HISS run on Al1 Cu2 Ti1 (F-43m) finished: electronic density of states near the Fermi level (within about 0.2 eV) = 0.423 states/eV per atom, average v_F = 4.832 10⁵ m/s
DFT (LDA) run on Al6 Pd1 (P4/mmm) finished: electronic density of states near the Fermi level (within about 0.2 eV) = 0.412 states/eV per atom
DFT (r2SCAN) run on Ga3 Y1 (Pm-3m), using the YPt3 cell parameters finished: electronic density of states near the Fermi level (within about 0.2 eV) = 0.354 states/eV per atom, average v_F = 8.363 10⁵ m/s
vdW-DF-cx run on Ba2 Cu1 Mo1 N1 (P4/mmm) finished: electronic density of states near the Fermi level (within about 0.2 eV) = 0.732 states/eV per atom, spin polarization near the Fermi level = -36.66 %, largest on-site spin moment = 1.453 μ_B
DFT-PBEsol run on RuCo4Al5 (P4/mmm) finished: electronic density of states near the Fermi level (within about 0.2 eV) = 0.382 states/eV per atom, Voigt–Reuss–Hill shear modulus = 125.6 GPa, Young's modulus (Voigt–Reuss–Hill average) = 311.0 GPa, second-order elastic constant C11 = 327.4 GPa, second-order elastic constant C12 = 132.8 GPa, second-order elastic constant C13 = 128.3 GPa
DFT-PBEsol run on Co4 Si1 (I4/m) finished: electronic density of states near the Fermi level (within about 0.2 eV) = 1.304 states/eV per atom, spin polarization near the Fermi level = -45.27 %, Voigt–Reuss–Hill shear modulus = 83.12 GPa, Young's modulus (Voigt–Reuss–Hill average) = 222.7 GPa, second-order elastic constant C11 = 323.1 GPa, second-order elastic constant C12 = 196.2 GPa
WC run on C4 Ta1 W1 Zr2 (R-3m) finished: electronic density of states near the Fermi level (within about 0.2 eV) = 0.305 states/eV per atom
SCAN run on Cr7 Mo1 (I4/mmm), +2% biaxial strain in (001), no Poisson relaxation finished: electronic density of states near the Fermi level (within about 0.2 eV) = 0.633 states/eV per atom
DFT (LDA) run on Co2 Ge2 Ni1 (R3m), uniaxial strain ε = +1.6% along [11-20] finished: electronic density of states near the Fermi level (within about 0.2 eV) = 0.487 states/eV per atom, energy relative to the unstrained structure = 1.649 meV/atom, uniaxial normal stress (compression negative) = 2.474 GPa
revTPSS run on Mo1 S2 Te2 Ti1 (P-6m2), using the ZrMoS2Te2 cell parameters finished: electronic density of states near the Fermi level (within about 0.2 eV) = 0.589 states/eV per atom, spin polarization near the Fermi level = 42.44 %, largest on-site spin moment = 0.197 μ_B
DFT (LDA) run on RuPtPdNi5 (P4/mmm) finished: electronic density of states near the Fermi level (within about 0.2 eV) = 1.486 states/eV per atom
DFT (LDA) run on Bi1 Th1 (R-3m), +2% [0001] uniaxial strain, lateral dimensions fixed finished: electronic density of states near the Fermi level (within about 0.2 eV) = 1.049 states/eV per atom, average v_F = 5.605 10⁵ m/s
optB86b-vdW run on Ag1 Au1 In1(110) surface (I4mm), 15.2 Å slab finished: electronic density of states near the Fermi level (within about 0.2 eV) = 0.302 states/eV per atom
DFT (r2SCAN) run on As1 Se1 U1 (P4/nmm) finished: electronic density of states near the Fermi level (within about 0.2 eV) = 0.695 states/eV per atom, spin polarization near the Fermi level = 80.93 %, Voigt–Reuss–Hill shear modulus = 49.50 GPa, Young's modulus (Voigt–Reuss–Hill average) = 123.5 GPa, second-order elastic constant C11 = 146.6 GPa, second-order elastic constant C12 = 65.52 GPa
DFT (r2SCAN) run on Ag3Hg (Pm-3m) finished: electronic density of states near the Fermi level (within about 0.2 eV) = 0.269 states/eV per atom, average v_F = 12.39 10⁵ m/s
DFT-PBEsol run on Co2 Ni1 W1 (I4/mmm) finished: electronic density of states near the Fermi level (within about 0.2 eV) = 1.177 states/eV per atom, average v_F = 2.194 10⁵ m/s, Voigt–Reuss–Hill shear modulus = 135.8 GPa, Young's modulus (Voigt–Reuss–Hill average) = 353.4 GPa, second-order elastic constant C11 = 406.9 GPa, second-order elastic constant C12 = 239.5 GPa
SCAN+rVV10 run on Mg1 Sc1 Y2(110) surface (P4mm), 7.4 Å slab finished: electronic density of states near the Fermi level (within about 0.2 eV) = 1.981 states/eV per atom
DFT (LDA) run on Nb1 Ru2 Ti1 (Cmcm) (remark: doubtful: the average over energy may be far from the value at the Fermi level itself, and can even change the other way) finished: electronic density of states near the Fermi level (within about 0.2 eV) = 1.124 states/eV per atom
r2SCAN+rVV10 run on cubic Laves phase NbCr2, +1.5% biaxial strain in (001), no Poisson relaxation finished: electronic density of states near the Fermi level (within about 0.2 eV) = 1.002 states/eV per atom, energy relative to the unstrained structure = 9.783 meV/atom, average of the two in-plane principal stresses (tension taken as positive) = 7.381 GPa
rMS-RPBEl run on Ge4 Ni1 Zr1 (P4/mmm) finished: electronic density of states near the Fermi level (within about 0.2 eV) = 0.434 states/eV per atom
DFT-PBEsol run on fluorite-type PtSn2, ε_biax = +1% in the (111) plane finished: electronic density of states near the Fermi level (within about 0.2 eV) = 0.355 states/eV per atom, average v_F = 8.673 10⁵ m/s, energy relative to the unstrained structure = 1.912 meV/atom, average of the two in-plane principal stresses (tension taken as positive) = 1.403 GPa
AM05 run on Nb4CN (Cmmm) finished: electronic density of states near the Fermi level (within about 0.2 eV) = 0.646 states/eV per atom
DFT (LDA) run on La1 Pd2 Y1 (P4/mmm), using the LaYAg2 cell parameters finished: electronic density of states near the Fermi level (within about 0.2 eV) = 0.873 states/eV per atom, average v_F = 4.359 10⁵ m/s
DFT (r2SCAN) run on Pd1 Se1(101) surface (P42/mmc), 12.7 Å slab finished: electronic density of states near the Fermi level (within about 0.2 eV) = 0.151 states/eV per atom
DFT (r2SCAN) run on Ca1 Pt1 Si3 (I4mm) finished: electronic density of states near the Fermi level (within about 0.2 eV) = 0.264 states/eV per atom, direction-averaged Drude plasma frequency = 4.822 eV, ab-plane unscreened plasma frequency = 5.064 eV, unscreened plasma frequency along c = 4.298 eV, direction-averaged ρλ = 16.67 10⁻¹⁶ Ω m², basal-plane ρλ = 15.71 10⁻¹⁶ Ω m²
WC run on TiAl8 (I4/mmm), (110) surface, 12.2 Å film finished: electronic density of states near the Fermi level (within about 0.2 eV) = 0.559 states/eV per atom
DFT-PBEsol run on Cd1 Ce2 Pd2, (100)-oriented film, t ≈ 12 Å, outermost Ce atoms replaced with La finished: electronic density of states near the Fermi level (within about 0.2 eV) = 2.207 states/eV per atom, spin polarization near the Fermi level = 43.85 %, largest on-site spin moment = 0.411 μ_B
DFT (r2SCAN) run on Mo1 Pt4 (I4/m) finished: electronic density of states near the Fermi level (within about 0.2 eV) = 0.875 states/eV per atom
SCAN run on Hf1 Nb1 O4 (I-4m2), 16 GPa finished: electronic density of states near the Fermi level (within about 0.2 eV) = 0.558 states/eV per atom
r2SCAN+SOC run on Ag6Al (I4/mmm) finished: electronic density of states near the Fermi level (within about 0.2 eV) = 0.252 states/eV per atom
AM05 run on Ge1 Pt1 Si3 V3 (P4mm) finished: electronic density of states near the Fermi level (within about 0.2 eV) = 0.785 states/eV per atom
HSEsol run on Cu1 Mo1 Nb1 Ti1 (F-43m), ε_biax = -0.5% in the (001) plane finished: electronic density of states near the Fermi level (within about 0.2 eV) = 0.738 states/eV per atom, average v_F = 4.208 10⁵ m/s, energy relative to the unstrained structure = 0.373 meV/atom, average of the two in-plane principal stresses (tension taken as positive) = -0.956 GPa